First-principles data

r2SCAN with HSE06 band edges run on BaDy2PdO5 (space group P4/mbm), Pd vacancy (remark: further charges may be stable; 4f levels left out) finished: (+2/0) CTL above the VBM = 0.50 eV, (+2/0) CTL below the CBM = 3.38 eV, (0/−1) CTL above the VBM = 0.78 eV, (0/−1) CTL below the CBM = 3.11 eV, (−1/−2) CTL above the VBM = 0.81 eV, (−1/−2) CTL below the CBM = 3.08 eV
r2SCAN run on SnIrO₄ (space group Cmmm, #65) finished: second-order elastic constant C11 = 511 GPa, second-order elastic constant C12 = 26.2 GPa, second-order elastic constant C13 = 165 GPa, second-order elastic constant C22 = 410 GPa, second-order elastic constant C23 = 167 GPa, second-order elastic constant C33 = 541 GPa
r2SCAN run on Ti3NiIr2ZnAl2 (space group Amm2) finished: average interband dielectric loss factor ε″ over the 800–2500 nm band = 31
r2SCAN shifted to the HSE06 gap run on Ca₆TiO₈ (space group Fm3̄m, #225) finished: direct absorption edge (α = 10 μm⁻¹) = 5.45 eV, 589 nm absorption coefficient due to k-conserving transitions = 0.00 per μm, ideal PCE at 0.5 μm absorber thickness (direct transitions only) = 0.0 %
r2SCAN+rVV10 run on TlAgGeSe₃ (space group P2₁/m, #11) finished: formation energy per atom = -0.30 eV/atom
r2SCAN+rVV10 run on LiPaCl₅ (space group C2/c, #15) finished: V_zz(Li) = -0.029 ×10²¹ V/m², η of the EFG at Li = 0.41, Li NQCC (absolute value) = 0.028 MHz, highest-frequency Li NQR line = 0.015 MHz
r2SCAN+rVV10 run on Sr₂SnTeSe₅ (space group Cmc2₁, #36) finished: V_zz(Sn) = -7.84 ×10²¹ V/m², η of the EFG at Sn = 0.76, V_zz(Te) = -63.0 ×10²¹ V/m², η of the EFG at Te = 0.05
r2SCAN+rVV10 run on Ca3Te2Se (space group P-3m1) finished: V_zz(Te) = 2.97 ×10²¹ V/m², η of the EFG at Te = 0.00, V_zz(Se) = -3.44 ×10²¹ V/m², η of the EFG at Se = 0.00
r2SCAN run on Ti₅Pt₆Zn (space group Immm, #71) finished: maximum spin moment within an atomic sphere = 0.74 μB
PBEsol run on SrPdH₆ (space group R3̄m, #166) finished: lowest zone-center optical phonon frequency (negative if imaginary) = 92.45 cm⁻¹, average electronic part of the relative permittivity = 5.940, polarization-averaged long-wavelength refractive index = 2.437, optical birefringence (extraordinary minus ordinary) = 0.081
r2SCAN run on ZnSn5(PO4)6 (space group R3) finished: self-trapping energy of the electron polaron = 1.63 eV, electron polaron level below the CBM = 3.71 eV, Sn-site electron polaron level below the conduction band edge = 3.71 eV
r2SCAN run on YNiSi (space group Pnma, #62), at a temperature of 300 K finished: cubic anharmonic force as a percentage of the harmonic force at classical thermal displacements = 17, percentage share of four-phonon interactions in the scattering of heat-conducting phonons = 9, coherence contribution to lattice thermal conductivity in percent = 4
r2SCAN run on EuPtAs (space group I41md), (001) surface, ending in half a plane of Eu over As and, on the other side, ending in half a plane of Eu over Pt finished: mean surface energy γ = 1.38 J/m^2, mean tensile surface stress τ (in-plane average) = -1.2 N/m
r2SCAN run on Ti₂Ta₄Nb₅ (space group P1̄, #2) finished: energy width ΔE of the hyperbolic window = 0.00 eV, average interband dielectric loss factor ε″ over the 800–2500 nm band = 46
r2SCAN+rVV10 run on RbGdZnTe₃ (space group Cmcm, #63) finished: minimum Zn–Te interatomic distance = 2.64 Å, minimum Gd–Te interatomic distance = 3.10 Å, minimum Rb–Te interatomic distance = 3.65 Å
r2SCAN+rVV10 run on Pnnm PtO2(110) on P-1 In4Sn3O12(01-1) finished: ideal work of separation = 1.94 J/m^2, minimum interfacial distance = 1.98 Å, potential step due to the interface dipole = 1.06 eV
r2SCAN run on Mn2Rh9Pd (space group P4/mmm) finished: net spin moment = 0.00 Bohr magnetons per atom
r2SCAN + SOC run on MgBeSn2P4 (space group I-4) finished: intrinsic a-axis conductivity normalised by the relaxation time τ at 900 K = 0.0017 ×10¹⁸ per Ω m s, σ_c/τ (undoped, 900 K) = 0.00095 ×10¹⁸ per Ω m s
r2SCAN run on Pb₁₆Zr₁₅WO₄₈ (space group P1, #1) finished: maximum local magnetic moment = 0.78 μB, saturation magnetic polarisation J_s = 0.00 T, energy by which FM order is favored over the best competing order = -1 meV per magnetic atom
BEEF-vdW run on Ag₅Cu₄ (space group I4/mmm, #139) (remark: doubtful: it includes the strain energy of another functional's geometry) finished: formation energy per atom = 0.07 eV/atom
r2SCAN+rVV10 run on amorphous Ga₀.₁₉Ge₀.₂₅Te₀.₁Se₀.₄₆ (remark: a learned potential made the glass; its conductivities tend to be high) finished: glass-limit thermal conductivity at room temperature from Cahill's formula = 0.36 W/(m·K), Cahill-Pohl minimum thermal conductivity at high temperature = 0.36 W/(m·K), longitudinal sound velocity = 2.81 km s⁻¹, S-wave velocity = 1.58 km s⁻¹
r2SCAN run on ScNbAl₂ (space group P4/mmm, #123) finished: resistivity–mean free path product along the worst axis = 10.7 ×10⁻¹⁶ Ω m²
HSE06 run on Ba2MnWO6 (space group I4/mmm), Mo substituting for W, 1 in 4 (remark: not the ground state) finished: net magnetic moment of the simulation cell (spin only) = 20 μB, largest atomic spin magnetic moment = 4.309 μB
r2SCAN run on Y₆N₅ (space group C2/m, #12) finished: volume per atom = 16.2 Å3/atom